Simulation summary

KPbCl$_3$ (space group Cmcm, orthorhombic) by r²SCAN+rVV10 => Pb–Cl nearest-neighbor distance 2.84 angstrom, K–Cl nearest-neighbor distance 3.08 angstrom